{"formula": "Mg-Ga compound MgGa2", "sg": "Fd-3m, cubic", "xc": "r2SCAN", "crystal density [g/cm3]": 4.93, "cohesion energy [eV atom⁻¹]": 2.50, "electronic DOS g(EF) [per eV per atom]": 0.319}
{"formula": "U5N4S", "sg": "P63/mmc", "xc": "r2SCAN", "crystal density [g/cm3]": 13.30, "E_hull (compound itself excluded from the hull) [meV/atom]": 62, "cohesion energy [eV atom⁻¹]": 6.45, "electronic DOS g(EF) [per eV per atom]": 0.71}